Calculated properties

C2H3N3O4SZn (P-1) by r²SCAN+rVV10 → incompressibility 29 GPa
B2 PtAl (Pm-3m) by SOGGA → incompressibility 209 GPa
MoRh5Zn4 (P4/mmm) by DFT (r2SCAN) → incompressibility 213 GPa
Y2FeAlO6 (P21/c) by r²SCAN+U → incompressibility 203 GPa